DFT results

With DFT (r2SCAN), we obtain for ordered RbSbS0.5TeSe0.5 in P1, triclinic an average volume per atom of 39.7 Å³ per atom.
With r2SCAN+rVV10, we obtain for AtO6Si3 in C2/m, monoclinic an average volume per atom of 19.5 Å³ per atom.
Calculations on MgSc2Si2 in P4/mbm, tetragonal with DFT (r2SCAN) yield an average volume per atom of 18.6 Å³ per atom.
Calculations on Zn3BiClI2 in Pm with DFT (PBEsol) yield an average volume per atom of 32.1 Å³ per atom.